Computed values

Bi4Te5S (Cm) by r²SCAN, of the electrons alone, at long wavelengths => birefringence 1.014, refractive index 4.695